{"compound": "AgInF4", "space_group": "Cmmm, no. 65", "method": "r2SCAN", "mean Ag Bader volume [Å3]": 19.9, "mean In Bader volume [Å3]": 11.8, "mean F Bader volume [Å3]": 16.2}
{"compound": "Ba3AuZn3", "space_group": "C2/m, no. 12", "method": "r2SCAN", "mean Ba Bader volume [Å3]": 32.5, "mean Au Bader volume [Å3]": 31.6, "mean Zn Bader volume [Å3]": 30.4}